First-principles data

Compound, Symmetry, Theory, Result
Ca2NI, P63/mmc, GW (G0W0@r2SCAN), theoretical band gap 3.69 eV
BaIrSbO6, P312, r2SCAN, "single-axis rms displacement u_rms (Ba, 0 K) 0.039 Å; single-axis rms displacement u_rms (Ir, 0 K) 0.028 Å; single-axis rms displacement u_rms (Sb, 0 K) 0.032 Å; single-axis rms displacement u_rms (O, 0 K) 0.058 Å"